Calculated properties

## Sn3C2Ge [I-4m2]
DFT (PBE) results
unit cell volume: 250.9 Å³
number of formula units Z: 2
volume per atom: 20.90 Å³

## Ti3Ta3CN2 [P3m1]
PET-OMAD-S (machine-learned potential) results
unit-cell volume (Z = 1): 114.6 Å³

## LiPt3 [Pm-3m]
DFT (PBE) results
conventional cell volume (4 atoms): 58.40 Å³

## L12 Pd3Ti
DFT (r2SCAN) results
unit cell volume (4 atoms): 59.22 Å³

## PtTiSi2 [Pm]
PET-OMAD-S (machine-learned potential) results
unit cell volume (Z = 4): 242.2 Å³

## AgLiAu6 [Cmmm]
DFT (r2SCAN) results
unit cell volume (16 atoms): 271.9 Å³
volume per atom: 17.00 Å³

## LiNaB4O7 [Fdd2]
DFT (r2SCAN) results
volume of the unit cell: 1912 Å³
number of atoms in the cell: 208

## InNaO2 [R3m]
PET-OMAD-S+D3(BJ) (machine-learned potential) results
volume of the conventional unit cell (hexagonal axes): 149.0 Å³
number of formula units Z: 3